DFT results

According to r²SCAN shifted to the HSE06 gap, half-Heusler GdPtSb has a direct absorption coefficient at 589 nm of 30 per μm and a photovoltaic efficiency limit of a 0.5 μm film from direct optical transitions of 24.1 %.
At the r²SCAN+U shifted to the HSE06 gap level, Mn2P5O16 (space group P2/c) shows a direct absorption coefficient at 589 nm of 2.4 per μm and a photovoltaic efficiency limit of a 0.5 μm film from direct optical transitions of 2.4 %.
According to r²SCAN+U shifted to the HSE06 gap, Li2FeBr4 (space group Cmmm) has a direct absorption coefficient at 589 nm of 0.00 per μm.
At the r²SCAN shifted to the HSE06 gap with spin–orbit coupling level, Rb2CaPuO6 (space group Fm-3m) shows a direct absorption coefficient at 589 nm of 0.00 per μm and a photovoltaic efficiency limit of a 0.5 μm film from direct optical transitions of 17.9 %.
According to r²SCAN+rVV10 shifted to the HSE06 gap, K3NbTe4 (space group I-43m) has a direct absorption coefficient at 589 nm of 11 per μm and a photovoltaic efficiency limit of a 0.5 μm film from direct optical transitions of 30.5 %.
According to r²SCAN shifted to the HSE06 gap with spin–orbit coupling, AcUN3 (space group Pm-3m) has a direct absorption coefficient at 589 nm of 3.9 per μm and a photovoltaic efficiency limit of a 0.5 μm film from direct optical transitions of 18.4 %.
According to r²SCAN+rVV10 shifted to the HSE06 gap, cubic vacancy-ordered double perovskite rubidium hexaiodotellurate has a direct absorption coefficient at 589 nm of 3.1 per μm and a photovoltaic efficiency limit of a 0.5 μm film from direct optical transitions of 16.0 %.
According to r²SCAN+rVV10 shifted to the HSE06 gap, Ag6MgBr8 (space group Fm-3m) has a direct absorption coefficient at 589 nm of 0.00 per μm and a photovoltaic efficiency limit of a 0.5 μm film from direct optical transitions of 0.5 %.
At the r²SCAN shifted to the HSE06 gap level, CoAsS (space group P213) shows a direct absorption coefficient at 589 nm of 1.4 per μm and a photovoltaic efficiency limit of a 0.5 μm film from direct optical transitions of 16.6 %.
At the r²SCAN+U shifted to the HSE06 gap level, FeSbF4 (space group C2/m) shows a direct absorption coefficient at 589 nm of 2.4 per μm.
At the r²SCAN+rVV10 shifted to the HSE06 gap level, Cs2KTlBr6 (space group Fm-3m) shows a direct absorption coefficient at 589 nm of 0.00 per μm and a photovoltaic efficiency limit of a 0.5 μm film from direct optical transitions of 4.6 %.
According to r²SCAN shifted to the HSE06 gap, hauerite (manganese disulfide) (space group Pa-3) has a direct absorption coefficient at 589 nm of 0.00 per μm and a photovoltaic efficiency limit of a 0.5 μm film from direct optical transitions of 13.0 %.